{"compound": "NaTl6In7S14", "space_group": "R-3", "method": "r2SCAN", "unit cell volume (hexagonal axes) [Å³]": 2008, "number of atoms in the cell": 84}
{"compound": "Nb5V2", "space_group": "I4/mmm", "method": "SevenNet-l3i5 (machine-learned potential)", "unit cell volume [Å³]": 236.2, "number of formula units Z": 2}
{"compound": "calcium neptunium vanadium oxide (CaNpVO6)", "space_group": "P21/c", "method": "r²SCAN+U", "unit cell volume (Z = 4) [Å³]": 495.7}
{"compound": "BiU2N2", "space_group": "I4/mmm", "method": "PBE", "unit cell volume [Å³]": 192.0, "number of formula units Z": 2, "volume per atom [Å³]": 19.20}
{"compound": "rutile-type PdF2", "method": "HSE06", "unit cell volume [Å³]": 85.26, "number of atoms in the cell": 6}
{"compound": "Zn2SSe", "space_group": "Cm", "method": "Stillinger-Weber (force field)", "unit cell volume [Å³]": 513.3, "number of formula units Z": 6, "volume per atom [Å³]": 21.39}
{"compound": "2H-WSe2", "method": "LAK", "unit cell volume (Z = 2) [Å³]": 133.9, "volume per atom [Å³]": 22.31}
{"compound": "zirconium aluminum germanide (ZrAl2Ge)", "space_group": "I4/mmm", "method": "r²SCAN+rVV10", "unit cell volume [Å³]": 137.5, "number of atoms in the cell": 8}